Calculations on the (110) face of Al2TiO5 (aluminum titanate) (#36) (top layer 2 O, then O) with r²SCAN yield an occupied surface-state level above the bulk VBM of 0.16 eV and a direction-averaged surface stress (tensile positive) of 2.1 N/m.

With r2SCAN+rVV10, we obtain for the (110) face of La3InTe6 (#36) (top layer Te, then La, Te, Te, La, Te, In and LaTe) an occupied surface-state level above the bulk VBM of 0.46 eV and a direction-averaged surface stress (tensile positive) of 0.2 N/m.

With r2SCAN+U, we obtain for the (11-1) surface of NiSb2F8 (C2/c) (ending in half a plane of F over Sb) an occupied surface-state level above the bulk VBM of 0.24 eV and a direction-averaged surface stress (tensile positive) of -0.2 N/m.

Calculations on the (100) face of BaSnS2 (#14) (top layer S, then Sn and S) with r2SCAN+rVV10 yield an occupied surface-state level above the bulk VBM of 0.61 eV and a direction-averaged surface stress (tensile positive) of 0.2 N/m.

Calculations on the (110) face of SrSi6N8 (#44) (top layer half a layer of Sr, then N) with r²SCAN yield an occupied surface-state level above the bulk VBM of 0.18 eV, a depth of empty surface states below the conduction band minimum of 0.63 eV and a direction-averaged surface stress (tensile positive) of -1.0 N/m.

Calculations on the (001) surface of GdTaO4 (P2/c) (ending in O over O and GdTa) with r²SCAN yield an occupied surface-state level above the bulk VBM of 0.38 eV, a depth of empty surface states below the conduction band minimum of 0.14 eV and a direction-averaged surface stress (tensile positive) of 3.1 N/m.

With r²SCAN, we obtain for the (101) face of YCuOSe (#129) (top layer Se, then CuO) an occupied surface-state level above the bulk VBM of 0.56 eV and a direction-averaged surface stress (tensile positive) of 0.8 N/m.

With r²SCAN, we obtain for the (100) surface of α-SrCN2 (Pnma) (ending in N over Sr) an occupied surface-state level above the bulk VBM of 0.31 eV, a depth of empty surface states below the conduction band minimum of 0.17 eV and a direction-averaged surface stress (tensile positive) of -0.3 N/m.